With EAM (force field), we obtain for Ta3Ni4 (I4/mmm, #139) (remark: doubtful: it relaxed to a cell whose proportions differ from the given one's by over 8%) a volume of the conventional unit cell (14 atoms) of 189.6 Å³ and a volume per atom of 13.54 Å³.

Calculations on pyrite-type OsS2 (Pa-3, #205) with r2SCAN-L yield a unit-cell volume (12 atoms) of 182.4 Å³ and a volume per atom of 15.20 Å³.

Calculations on Y5Ti3Sb8 (R-3m, #166) with PBEsol yield a cell volume V (hexagonal axes) of 1226 Å³ and a number of formula units Z of 3.

With HSE06, we obtain for Fr3IrF6 (Fm-3m, #225) a volume of the unit cell (Z = 4) of 931.3 Å³.